DFT results

Cu₃Lu₅O₁₂ in I2₁3, no. 199; r2SCAN+U; unit cell volume: 1008 Å³; number of formula units Z: 4